beta′-AgZn (space group Pm-3m); optB86b-vdW; unit cell volume (2 atoms): 31.27 Å³
titanium silver antimonide TiAg₂Sb (space group P4/mmm); MS-B86bl; unit cell volume: 73.38 Å³; number of formula units Z: 1
HfSSe (space group C2/m); SevenNet-l3i5+D3(BJ) (machine-learned potential); unit cell volume: 277.1 Å³; number of formula units Z: 4
calcium aluminum arsenide Ca₄AlAs (space group P4/mmm); PET-OMat-S (machine-learned potential); unit cell volume (6 atoms): 194.6 Å³
Nb₂CrMn intermetallic (space group Fm-3m); r2SCAN; unit cell volume: 230.9 Å³; number of formula units Z: 4
ZrPbSiO₅ (space group C2/c); r2SCAN; unit cell volume (32 atoms): 441.0 Å³
FeCo₃Ni₂ intermetallic (space group P2/m); EAM (force field); unit cell volume: 66.68 Å³; number of atoms in the cell: 6; volume per atom: 11.11 Å³
cubic perovskite SnTiO₃; PBE; unit cell volume (Z = 1): 61.40 Å³; volume per atom: 12.28 Å³
barium copper sulfide BaCu₂S₂ (space group I4/mmm); r2SCAN; unit cell volume: 191.0 Å³; number of formula units Z: 2
Ca₂La₃Pd₂ intermetallic (space group C2/m); r2SCAN; unit cell volume: 446.2 Å³; number of formula units Z: 2; volume per atom: 31.87 Å³
Fe₂Co₃Pt₃ intermetallic (space group Fmmm); r2SCAN; unit cell volume (Z = 4): 419.7 Å³
lead tungsten oxide PbWO₄ (space group Cmcm); MS-B86bl; unit cell volume: 347.9 Å³; number of formula units Z: 4
YNi2F7 (space group P212121); r²SCAN+U; unit cell volume: 492.8 Å³; number of formula units Z: 4
GeNiSi (space group Pnma); PBEsol; unit cell volume (12 atoms): 167.8 Å³
titanium vanadium oxide TiV₂O₆ (space group P4₂/mnm); r²SCAN+U; unit cell volume: 180.5 Å³; number of atoms in the cell: 18; volume per atom: 10.03 Å³
Ta₂Nb₂Cr₃ intermetallic (space group P3m1); PET-OMat-S (machine-learned potential); unit cell volume (Z = 1): 109.0 Å³; volume per atom: 15.58 Å³
sodium copper fluoride NaCuF₂ (space group P4/mmm); PET-MAD-S 1.6 (machine-learned potential); unit cell volume: 46.50 Å³; number of atoms in the cell: 4
Cs₂Cd₂PBi (space group P4mm); PBEsol; unit cell volume (6 atoms): 196.8 Å³
Si5GeN8 (space group R-3m); PBEsol; unit cell volume (hexagonal axes): 361.6 Å³; number of atoms in the cell: 42; volume per atom: 8.609 Å³
Sn₂AsBr (space group R-3m); r²SCAN+rVV10; unit cell volume (hexagonal axes): 339.7 Å³; number of formula units Z: 3; volume per atom: 28.31 Å³
MgGeAs₂ (space group I-42d); HSEsol; unit cell volume: 386.6 Å³; number of atoms in the cell: 16; volume per atom: 24.16 Å³
beta-Hg; PBE (remark: doubtful: it relaxed to a cell whose proportions differ from the given one's by over 8%); unit cell volume: 59.12 Å³; number of atoms in the cell: 2; volume per atom: 29.56 Å³
indium sulfide InS (space group P6₃/mmc); vdW-DF-cx; unit cell volume: 210.9 Å³; number of formula units Z: 4; volume per atom: 26.37 Å³
barium iridium oxide BaIrO₂ (space group Cmcm); vdW-DF-cx; unit cell volume: 273.0 Å³; number of formula units Z: 4; volume per atom: 17.06 Å³